DFT results

Crystal; Space group; Functional; Mean electron mass [m_e]
Mg2MnTe3; Cc; r²SCAN+rVV10; 1.40